Simulation summary

formula, space group, system, method, remark, result
ZrPd3Ge2Si2, Pm, -, PBEsol, without LO-TO splitting, top zone-centre optical mode 333 1/cm
Bi2Te1.467Se1.533, R-3m, random substitutional alloy, r²SCAN+rVV10, -, formation energy per atom -0.34 eV/atom
rhombohedral Al4C3, R-3m, "Al_i center, Δμ at the growth limit of lowest defect ΔHf", r²SCAN with HSE06 band edges, further charges may be stable, formation energy at the VBM for charge state +3 -0.02 eV; formation energy at the VBM for charge state +2 0.99 eV; formation energy at the VBM for charge state +1 2.56 eV; formation energy at the VBM for charge state 0 4.70 eV
cerium neptunium oxide (Ce4NpO10), I4/mmm, -, r2SCAN, -, ab-plane effective electron mass 15 m0
Mg3Hg4Se2Te5, R3m, +1.6% uniaxial strain along [0001], r2SCAN, doubtful: the gap is so narrow that the bands may be crossed or inverted, computed min. direct gap 0.137 eV
calcium copper scandium sulfide (CaCuScS3), Cmcm, -, r2SCAN, -, closest Cu–S contact distance 2.28 Å; closest Sc–S contact distance 2.60 Å; closest Ca–S contact distance 2.83 Å
RhP3, Im-3, holes, r²SCAN + spin-orbit coupling, "The undoped crystal's own electrons and holes change the coefficient by 10 μV/K or more up to 10²⁰ per cm³ at 300 K, up to 10²⁰ at 600 K and up to 10²⁰ at 900 K, and the second set's often at heavier doping and lower temperature too. Those values, of which some even have their sign reversed, hang on the overlap, and on giving electrons and holes the same relaxation time. r2SCAN can close a real gap. HSE06 gives these bands no gap", thermoelectric power at 600 K and a carrier density of 1e+18 cm⁻³ -18 uV/K; thermoelectric power at 600 K and a carrier density of 1e+19 cm⁻³ -15 uV/K; thermoelectric power at 600 K and a carrier density of 1e+20 cm⁻³ 9 uV/K
lanthanum zinc silicide (LaZnSi), I-4m2, -, r2SCAN, -, computed band gap Eg 0.00 eV
calcium iron titanium oxide (CaFe3Ti4O12), Im-3, -, "a learned potential, harmonic, on a structure that the potential relaxed and DFT didn't", -, "lowest Γ-point optical phonon frequency from a machine-learned potential (negative if imaginary) -43 1/cm; ω_max(Γ) (MLIP, no LO-TO splitting) 758 1/cm; lowest cell-doubling zone-boundary phonon frequency (MLIP, imaginary modes shown as negative) -85 1/cm; imaginary soft-mode frequency from an ML potential (most negative value, 0 if none) -85 1/cm; highest phonon frequency from a machine-learned interatomic potential 799 1/cm"
Ca-La-Mg-Ir compound CaLa2MgIr, P4/mmm, -, r2SCAN, -, real part of the relative permittivity at 633 nm 0.24; imaginary part of the dielectric constant at a wavelength of 633 nm 14
Y-Rh-Sn compound YRh2Sn, P63/mmc, -, r2SCAN, -, free-carrier plasma frequency 4.02 eV; root-mean-square Fermi velocity 4.39 ×10⁵ m/s; λ × ρ0 14.8 ×10⁻¹⁶ Ω m²; minimum plasma energy ħω_p 3.15 eV; maximum plasma frequency 4.38 eV; resistivity × MFP along the best axis 12.5 ×10⁻¹⁶ Ω m²
Sr5P4, Cmce, -, r²SCAN + spin-orbit coupling, "The undoped crystal's own electrons and holes change the coefficient by 10 μV/K or more up to 10¹⁸ per cm³ at 900 K, and the second set's often at heavier doping and lower temperature too. Those values hang on the gap, and on giving electrons and holes the same relaxation time. r2SCAN usually makes a gap too narrow. HSE06 gives these bands a gap of 1.49 eV", Seebeck coefficient S of the undoped material at 600 K 67 uV/K; Seebeck coefficient S of the undoped material at 900 K 1 uV/K
nickel thallium sulfide (Ni3Tl2S2), R-3m, -, r²SCAN+rVV10, -, formation energy per atom -0.35 eV/atom
strontium platinum germanide (Sr2Pt8Ge), Amm2, -, r2SCAN, -, volume-normalized absorption cross section of a small nanosphere in water (400–700 nm) 16 μm²/μm³; volume-normalized absorption cross section of a small nanosphere in water (700–1350 nm) 4.5 μm²/μm³
K4Au7Ge2, R-3m, "Al substituting for Ge, 1 in 4", PET-OMat-S (machine-learned potential), -, substitution energy -0.07 eV
Hf-Fe-Co-In compound HfFeCoIn, F-43m, -, HSE06, -, computed band gap Eg 0.00 eV